DFT-r2SCAN predicts that orthorhombic Au₃Zn₂ (space group No. 43) (remark: metallic, and in good metals electrons carry most of the heat) has a K/G of 3.94, a P-wave velocity VP of 3.51 km/s, a shear wave velocity of 1.53 km/s, an average sound velocity of 1.73 km/s, a characteristic Debye temperature Θ of 203 K and a minimum lattice contribution to the thermal conductivity of 0.57 W/(m K).
DFT-r2SCAN gives rhombohedral Y₈P₃NSe₄ (space group No. 166) (remark: metallic, and in good metals electrons carry most of the heat) a K/G of 1.48, a P-wave velocity VP of 5.73 km/s, a shear wave velocity of 3.42 km/s, an average sound velocity of 3.78 km/s, a characteristic Debye temperature Θ of 400 K and a minimum lattice contribution to the thermal conductivity of 0.88 W/(m K).
r2SCAN+rVV10 predicts that triclinic C₁₅H₁₀BF₂NO (space group No. 2) has a K/G of 2.51, a P-wave velocity VP of 3.69 km/s, a shear wave velocity of 1.88 km/s, an average sound velocity of 2.11 km/s, a characteristic Debye temperature Θ of 301 K and a minimum lattice contribution to the thermal conductivity of 0.95 W/(m K).
DFT-r2SCAN predicts that tetragonal NbMnNi₆ (space group No. 123) (remark: metallic, and in good metals electrons carry most of the heat) has a K/G of 2.07, a P-wave velocity VP of 6.14 km/s, a shear wave velocity of 3.33 km/s, an average sound velocity of 3.71 km/s, a characteristic Debye temperature Θ of 488 K and a minimum lattice contribution to the thermal conductivity of 1.4 W/(m K).
r2SCAN+U predicts that PdF2-type NiF2 (space group Pa-3) has a K/G of 2.25, a P-wave velocity VP of 6.49 km/s, a shear wave velocity of 3.43 km/s, an average sound velocity of 3.83 km/s, a characteristic Debye temperature Θ of 527 K and a minimum lattice contribution to the thermal conductivity of 1.6 W/(m K). When NiF2 (rutile, P42/mnm) is measured, the longitudinal speed of sound is 6.147 km/s (300 K, isotropic Hill average from single-crystal elastic constants, ultrasonic pulse), the transverse speed of sound is 3.088 km/s (300 K, isotropic Hill average from single-crystal elastic constants, ultrasonic pulse) and the Debye temperature is 461.9 K (300 K, from elastic constants, from Hill average sound velocities at room temperature, ultrasonic pulse).
r2SCAN+rVV10 gives zincblende indium arsenide a K/G of 2.10, a P-wave velocity VP of 4.19 km/s, a shear wave velocity of 2.26 km/s, an average sound velocity of 2.52 km/s, a characteristic Debye temperature Θ of 247 K and a minimum lattice contribution to the thermal conductivity of 0.52 W/(m K). In the lab, InAs (F-43m) shows a longitudinal speed of sound of 4.2 km/s, a transverse speed of sound of 2.35 km/s and a Debye temperature of 249 K (sphalerite).
DFT-r2SCAN predicts that Ni3Pd3Sn2 (space group Pmmm) (remark: metallic, and in good metals electrons carry most of the heat) has a K/G of 2.54, a P-wave velocity VP of 5.00 km/s, a shear wave velocity of 2.54 km/s, an average sound velocity of 2.85 km/s, a characteristic Debye temperature Θ of 349 K and a minimum lattice contribution to the thermal conductivity of 0.95 W/(m K).
DFT-r2SCAN gives hexagonal Zr₆Ti₄Al₃Sb₃ (space group No. 189) (remark: metallic, and in good metals electrons carry most of the heat) a K/G of 1.75, a P-wave velocity VP of 5.78 km/s, a shear wave velocity of 3.29 km/s, an average sound velocity of 3.66 km/s, a characteristic Debye temperature Θ of 402 K and a minimum lattice contribution to the thermal conductivity of 0.94 W/(m K).
DFT-r2SCAN gives trigonal CaRhSbO₆ (space group No. 163) a K/G of 2.55, a P-wave velocity VP of 5.75 km/s, a shear wave velocity of 2.92 km/s, an average sound velocity of 3.27 km/s, a characteristic Debye temperature Θ of 414 K and a minimum lattice contribution to the thermal conductivity of 1.2 W/(m K).
DFT-r2SCAN gives tetragonal Nb₄Rh₅Zn (space group No. 123) (remark: metallic, and in good metals electrons carry most of the heat) a K/G of 2.81, a P-wave velocity VP of 5.67 km/s, a shear wave velocity of 2.79 km/s, an average sound velocity of 3.13 km/s, a characteristic Debye temperature Θ of 376 K and a minimum lattice contribution to the thermal conductivity of 1.0 W/(m K).
DFT-r2SCAN predicts that tetragonal LaFeIn₅ (space group No. 123) (remark: metallic, and in good metals electrons carry most of the heat) has a K/G of 1.65, a P-wave velocity VP of 3.80 km/s, a shear wave velocity of 2.20 km/s, an average sound velocity of 2.44 km/s, a characteristic Debye temperature Θ of 251 K and a minimum lattice contribution to the thermal conductivity of 0.54 W/(m K).
r2SCAN+rVV10 predicts that LaSnBi (space group Cmcm) (remark: metallic, and in good metals electrons carry most of the heat) has a K/G of 1.62, a P-wave velocity VP of 3.54 km/s, a shear wave velocity of 2.06 km/s, an average sound velocity of 2.28 km/s, a characteristic Debye temperature Θ of 216 K and a minimum lattice contribution to the thermal conductivity of 0.43 W/(m K).
DFT-r2SCAN gives orthorhombic Nb₂VIr (space group No. 40) (remark: metallic, and in good metals electrons carry most of the heat) a K/G of 2.11, a P-wave velocity VP of 5.88 km/s, a shear wave velocity of 3.17 km/s, an average sound velocity of 3.54 km/s, a characteristic Debye temperature Θ of 419 K and a minimum lattice contribution to the thermal conductivity of 1.1 W/(m K).
DFT-r2SCAN gives monoclinic Y₅Ni₂ (space group No. 15) (remark: metallic, and in good metals electrons carry most of the heat) a K/G of 3.07, a P-wave velocity VP of 3.89 km/s, a shear wave velocity of 1.86 km/s, an average sound velocity of 2.09 km/s, a characteristic Debye temperature Θ of 211 K and a minimum lattice contribution to the thermal conductivity of 0.49 W/(m K).
DFT-r2SCAN gives ScZr3P4 (space group P2/c) (remark: metallic, and in good metals electrons carry most of the heat) a K/G of 1.63, a P-wave velocity VP of 6.95 km/s, a shear wave velocity of 4.04 km/s, an average sound velocity of 4.48 km/s, a characteristic Debye temperature Θ of 504 K and a minimum lattice contribution to the thermal conductivity of 1.2 W/(m K).
DFT-r2SCAN predicts that Sc2Mg2Cu2AgZn (space group P-4m2) (remark: metallic, and in good metals electrons carry most of the heat) has a K/G of 2.11, a P-wave velocity VP of 5.01 km/s, a shear wave velocity of 2.70 km/s, an average sound velocity of 3.02 km/s, a characteristic Debye temperature Θ of 349 K and a minimum lattice contribution to the thermal conductivity of 0.87 W/(m K).
r2SCAN+U predicts that monoclinic SrY₃Fe₄O₁₂ (space group No. 6) (remark: metallic, and in good metals electrons carry most of the heat) has a K/G of 2.19, a P-wave velocity VP of 7.22 km/s, a shear wave velocity of 3.84 km/s, an average sound velocity of 4.30 km/s, a characteristic Debye temperature Θ of 569 K and a minimum lattice contribution to the thermal conductivity of 1.6 W/(m K).
DFT-r2SCAN predicts that tetragonal TiV₂Mo₅ (space group No. 139) (remark: metallic, and in good metals electrons carry most of the heat) has a K/G of 3.44, a P-wave velocity VP of 6.10 km/s, a shear wave velocity of 2.79 km/s, an average sound velocity of 3.15 km/s, a characteristic Debye temperature Θ of 381 K and a minimum lattice contribution to the thermal conductivity of 1.1 W/(m K).
DFT-r2SCAN gives tetragonal LaYGa₄ (space group No. 119) (remark: metallic, and in good metals electrons carry most of the heat) a K/G of 1.46, a P-wave velocity VP of 4.88 km/s, a shear wave velocity of 2.92 km/s, an average sound velocity of 3.23 km/s, a characteristic Debye temperature Θ of 342 K and a minimum lattice contribution to the thermal conductivity of 0.75 W/(m K).
DFT-r2SCAN predicts that cubic LiCu₃TiSe₄ (space group No. 215) has a K/G of 2.21, a P-wave velocity VP of 3.96 km/s, a shear wave velocity of 2.10 km/s, an average sound velocity of 2.35 km/s, a characteristic Debye temperature Θ of 255 K and a minimum lattice contribution to the thermal conductivity of 0.60 W/(m K).
DFT-r2SCAN gives hexagonal VCoB (space group No. 189) (remark: metallic, and in good metals electrons carry most of the heat) a K/G of 1.46, a P-wave velocity VP of 8.65 km/s, a shear wave velocity of 5.18 km/s, an average sound velocity of 5.73 km/s, a characteristic Debye temperature Θ of 807 K and a minimum lattice contribution to the thermal conductivity of 2.4 W/(m K).
DFT-r2SCAN predicts that Sr2Rh3As2 (space group C2/m) (remark: metallic, and in good metals electrons carry most of the heat) has a K/G of 2.77, a P-wave velocity VP of 4.02 km/s, a shear wave velocity of 1.98 km/s, an average sound velocity of 2.23 km/s, a characteristic Debye temperature Θ of 241 K and a minimum lattice contribution to the thermal conductivity of 0.59 W/(m K).
DFT-r2SCAN gives tetragonal BaAuAl₂Si (space group No. 107) (remark: metallic, and in good metals electrons carry most of the heat) a K/G of 1.65, a P-wave velocity VP of 4.52 km/s, a shear wave velocity of 2.62 km/s, an average sound velocity of 2.91 km/s, a characteristic Debye temperature Θ of 310 K and a minimum lattice contribution to the thermal conductivity of 0.70 W/(m K).
r2SCAN+rVV10 gives monoclinic Sb₂AsS₂ (space group No. 12) a K/G of 1.50, a P-wave velocity VP of 3.50 km/s, a shear wave velocity of 2.08 km/s, an average sound velocity of 2.30 km/s, a characteristic Debye temperature Θ of 236 K and a minimum lattice contribution to the thermal conductivity of 0.50 W/(m K).
DFT-r2SCAN gives rhombohedral Y₃Rh₄Zn (space group No. 166) (remark: metallic, and in good metals electrons carry most of the heat) a K/G of 3.19, a P-wave velocity VP of 4.57 km/s, a shear wave velocity of 2.15 km/s, an average sound velocity of 2.42 km/s, a characteristic Debye temperature Θ of 274 K and a minimum lattice contribution to the thermal conductivity of 0.71 W/(m K).
DFT-r2SCAN gives Sr4SnBi (space group P4/mmm) (remark: metallic, and in good metals electrons carry most of the heat) a K/G of 1.68, a P-wave velocity VP of 3.30 km/s, a shear wave velocity of 1.90 km/s, an average sound velocity of 2.11 km/s, a characteristic Debye temperature Θ of 180 K and a minimum lattice contribution to the thermal conductivity of 0.33 W/(m K).
DFT-r2SCAN predicts that rhombohedral Y₂Fe₇ (space group No. 166) (remark: metallic, and in good metals electrons carry most of the heat) has a K/G of 2.01, a P-wave velocity VP of 5.17 km/s, a shear wave velocity of 2.83 km/s, an average sound velocity of 3.15 km/s, a characteristic Debye temperature Θ of 376 K and a minimum lattice contribution to the thermal conductivity of 0.97 W/(m K).
r2SCAN+rVV10 gives triclinic C₁₂H₈O₃ (space group No. 2) a K/G of 2.48, a P-wave velocity VP of 3.69 km/s, a shear wave velocity of 1.89 km/s, an average sound velocity of 2.12 km/s, a characteristic Debye temperature Θ of 301 K and a minimum lattice contribution to the thermal conductivity of 0.94 W/(m K).
DFT-r2SCAN gives WPd6Ag (space group P4/mmm) (remark: metallic, and in good metals electrons carry most of the heat) a K/G of 2.45, a P-wave velocity VP of 4.79 km/s, a shear wave velocity of 2.47 km/s, an average sound velocity of 2.76 km/s, a characteristic Debye temperature Θ of 332 K and a minimum lattice contribution to the thermal conductivity of 0.88 W/(m K).
DFT-r2SCAN gives tetragonal CuMnFeS₄ (space group No. 91) a K/G of 2.21, a P-wave velocity VP of 5.75 km/s, a shear wave velocity of 3.06 km/s, an average sound velocity of 3.41 km/s, a characteristic Debye temperature Θ of 395 K and a minimum lattice contribution to the thermal conductivity of 1.0 W/(m K).
r2SCAN+rVV10 predicts that orthorhombic La₄SnTeSe₂ (space group No. 74) (remark: metallic, and in good metals electrons carry most of the heat) has a K/G of 1.84, a P-wave velocity VP of 4.14 km/s, a shear wave velocity of 2.33 km/s, an average sound velocity of 2.59 km/s, a characteristic Debye temperature Θ of 244 K and a minimum lattice contribution to the thermal conductivity of 0.49 W/(m K).
DFT-r2SCAN predicts that YSc5S6 (space group C2/m) (remark: metallic, and in good metals electrons carry most of the heat) has a K/G of 1.84, a P-wave velocity VP of 6.86 km/s, a shear wave velocity of 3.85 km/s, an average sound velocity of 4.29 km/s, a characteristic Debye temperature Θ of 485 K and a minimum lattice contribution to the thermal conductivity of 1.2 W/(m K).